Values from experiment

Measurements on Cr2GaC (P63/mmc, Cr2AlC type) yield a Sommerfeld coefficient of 20 mJ/(mol K²). Measurements on UAs2 (P4/nmm, powder) yield a Sommerfeld coefficient of 5.7 mJ/(mol K²).